compound  symmetry  functional  result
fcc Ca  -  GGA-PBEsol  cell volume 162.4 Å³; number of atoms in the cell 4
L12 LuPd₃  -  HSEsol  conventional cell volume 64.80 Å³; number of formula units Z 1
EuFe₂PAs  I4mm, no. 107  SevenNet-0 (machine-learned potential)  cell volume 162.2 Å³; number of formula units Z 2
Na3HF2  Immm  DFT-LDA  volume of the unit cell 142.6 Å³; number of formula units Z 2
NiB  Cmcm  HSE  conventional cell volume (Z = 4) 62.65 Å³
CsRbPdGe₂ (cesium rubidium palladium germanide)  P6̄m2, no. 187  HSE  conventional cell volume 228.6 Å³; number of formula units Z 1
purple plague (AuAl2)  Fm-3m  GGA-PBEsol  unit-cell volume 216.3 Å³; number of formula units Z 4
CsSnI₂Br perovskite  P4/mmm, no. 123  rSCAN  volume of the conventional unit cell 229.0 Å³; number of formula units Z 1
intermetallic Hf₃Co₂Cu₃  P6̄2m, no. 189  r²SCAN  cell volume V (8 atoms) 121.1 Å³
Na₄PtPdC₄ (sodium platinum palladium carbide)  P3̄m1, no. 164  PET-OMat-S (machine-learned potential)  cell volume V (Z = 1) 186.1 Å³
intermetallic Au₂BeGa₂  P3̄m1, no. 164  r²SCAN  unit-cell volume (Z = 1) 82.05 Å³
ordered PtSSe₀.₅Te₀.₅  P3m1, no. 156  rVV10  unit cell volume 262.3 Å³; number of atoms in the cell 12; volume per atom 21.86 Å³
Y2Al  Pnma  GGA-PBEsol  unit cell volume (12 atoms) 307.8 Å³
intermetallic SrZnGa  Imm2, no. 44  r²SCAN  cell volume V 282.3 Å³; number of atoms in the cell 12
intermetallic Ca₂PtIn  P4/mmm, no. 123  r²SCAN  volume of the unit cell 97.84 Å³; number of formula units Z 1
B1 ZrN  -  GGA-PBEsol  unit cell volume 94.44 Å³; number of atoms in the cell 8
intermetallic Hf₂MoAu  P4/mmm, no. 123  r²SCAN  unit-cell volume 74.87 Å³; number of atoms in the cell 4; volume per atom 18.72 Å³
W2Co  Cmmm  HSE  unit cell volume (12 atoms) 166.8 Å³; volume per atom 13.90 Å³
GaAlS₃ (gallium aluminum sulfide)  Cmc2₁, no. 36  HSE06+D3  unit cell volume 394.4 Å³; number of formula units Z 4
In₂AlN₃ (indium aluminum nitride)  I4̄m2, no. 119  PET-OMat-S (machine-learned potential)  unit cell volume (12 atoms) 168.6 Å³; volume per atom 14.05 Å³
Hg₃S₂Te  I4̄m2, no. 119  GGA-PBEsol  unit cell volume 340.4 Å³; number of formula units Z 2; volume per atom 28.36 Å³
W3Cu  Immm  PET-OMat-S (machine-learned potential)  conventional cell volume 122.5 Å³; number of formula units Z 2
Bi₃AsSe₆  Cm, no. 8  PBE+D3(BJ)  unit cell volume (Z = 2) 537.0 Å³
SrHfTeO₆  P312, no. 149  r²SCAN  conventional cell volume 132.8 Å³; number of formula units Z 1